Nb3SbP6O24 (Pc, no. 7) by r2SCAN meta-GGA -> E above hull 0.0 meV atom⁻¹, cohesive energy per atom 5.72 eV atom⁻¹, theoretical density 3.38 g cm⁻³, energy of formation including the spin-orbit interaction -2.478 eV atom⁻¹
C5H12ClN (P21/c, no. 14) by r2SCAN+rVV10 -> E above hull 97 meV atom⁻¹, cohesive energy per atom 4.09 eV atom⁻¹, theoretical density 1.22 g cm⁻³
TlV4O8 (Cm) by r2SCAN+U -> E above hull 2 meV atom⁻¹, theoretical density 6.01 g cm⁻³, energy of formation including the spin-orbit interaction -2.308 eV atom⁻¹
Sn3Cu2Cl8 (C2/m, no. 12) by r2SCAN+rVV10 -> E above hull 79 meV atom⁻¹, cohesive energy per atom 3.20 eV atom⁻¹, theoretical density 3.77 g cm⁻³, energy of formation including the spin-orbit interaction -0.952 eV atom⁻¹
SrFeF5 (P21/c) by r2SCAN+U -> E above hull 30 meV atom⁻¹, theoretical density 3.60 g cm⁻³
Sr3Fr4F10 (I4/mmm, no. 139) by r2SCAN meta-GGA -> E above hull 5 meV atom⁻¹, theoretical density 5.69 g cm⁻³, energy of formation including the spin-orbit interaction -3.539 eV atom⁻¹
BaCu2CdF8 (I422) by r2SCAN+U -> E above hull 35 meV atom⁻¹, theoretical density 5.19 g cm⁻³
CuTl2GeCl5 (Cmc21, no. 36) by r2SCAN+rVV10 -> E above hull 44 meV atom⁻¹, cohesive energy per atom 3.15 eV atom⁻¹, theoretical density 5.18 g cm⁻³, energy of formation including the spin-orbit interaction -0.951 eV atom⁻¹
Fe3Ba3Se7 (P63mc, no. 186) by r2SCAN+rVV10 -> E above hull 0.0 meV atom⁻¹, cohesive energy per atom 4.45 eV atom⁻¹, theoretical density 5.02 g cm⁻³
ordered K1.5Na0.5ThSe3 (C2/m, no. 12) by r2SCAN+rVV10 -> E above hull 35 meV atom⁻¹, cohesive energy per atom 4.53 eV atom⁻¹, theoretical density 4.86 g cm⁻³, energy of formation including the spin-orbit interaction -1.793 eV atom⁻¹
RhLiRbCl6 (C2, no. 5) by r2SCAN+rVV10 -> E above hull 78 meV atom⁻¹, cohesive energy per atom 3.17 eV atom⁻¹, theoretical density 2.84 g cm⁻³
MgCrBO4 (Pnma) by r2SCAN+U -> E above hull 0.0 meV atom⁻¹, theoretical density 3.94 g cm⁻³
MgMn4O8 (Imm2) by r2SCAN+U -> E above hull 60 meV atom⁻¹, theoretical density 4.31 g cm⁻³
Pb4O9P2 (P21/c, no. 14) by r2SCAN meta-GGA -> E above hull 0.0 meV atom⁻¹, cohesive energy per atom 4.87 eV atom⁻¹, theoretical density 7.14 g cm⁻³, energy of formation including the spin-orbit interaction -1.882 eV atom⁻¹
Hg9O2F14 (P-3, no. 147) by r2SCAN+rVV10 -> E above hull 19 meV atom⁻¹, cohesive energy per atom 2.45 eV atom⁻¹, theoretical density 9.22 g cm⁻³, energy of formation including the spin-orbit interaction -1.439 eV atom⁻¹
Nd2SiO5 (P21/c) by r2SCAN meta-GGA (remark: 4f levels left out) -> E above hull 0.0 meV atom⁻¹, theoretical density 5.95 g cm⁻³
CuNaRb4O2Se (P4/mmm, no. 123) by r2SCAN+rVV10 -> E above hull 47 meV atom⁻¹, cohesive energy per atom 3.07 eV atom⁻¹, theoretical density 3.49 g cm⁻³
indium(III) selenide (Cc, no. 9) by r2SCAN+rVV10 -> E above hull 9 meV atom⁻¹, cohesive energy per atom 3.34 eV atom⁻¹, theoretical density 5.33 g cm⁻³; vs experiment: In2Se3 (P63/mmc): density = 5.67 g/cm³; In2Se3 (phase not stated): cohesive energy = 3.05 eV per atom (heats of formation)
ScSiTe3 (P-31m, no. 162) by r2SCAN+rVV10 -> E above hull 0.0 meV atom⁻¹, cohesive energy per atom 4.11 eV atom⁻¹, theoretical density 4.95 g cm⁻³, energy of formation including the spin-orbit interaction -0.795 eV atom⁻¹
Rb2AgBaCl5 (Cmc21) by r2SCAN+rVV10 -> E above hull 46 meV atom⁻¹, cohesive energy per atom 3.65 eV atom⁻¹, theoretical density 3.58 g cm⁻³
SnCdCu2Se2S2 (C2, no. 5) by r2SCAN meta-GGA -> E above hull 16 meV atom⁻¹, cohesive energy per atom 3.37 eV atom⁻¹, theoretical density 5.28 g cm⁻³, energy of formation including the spin-orbit interaction -0.485 eV atom⁻¹
Cr3K2O10 (P21/c, no. 14) by r2SCAN meta-GGA -> E above hull 17 meV atom⁻¹, cohesive energy per atom 4.63 eV atom⁻¹, theoretical density 2.73 g cm⁻³
Cs3Rb2NpS6 (C2/m) by r2SCAN+rVV10 -> E above hull 123 meV atom⁻¹, cohesive energy per atom 3.60 eV atom⁻¹, theoretical density 4.10 g cm⁻³, energy of formation including the spin-orbit interaction -1.345 eV atom⁻¹
PbCsI2Cl (P4/mmm, no. 123) by r2SCAN+rVV10 -> E above hull 56 meV atom⁻¹, cohesive energy per atom 2.97 eV atom⁻¹, theoretical density 4.69 g cm⁻³, energy of formation including the spin-orbit interaction -1.298 eV atom⁻¹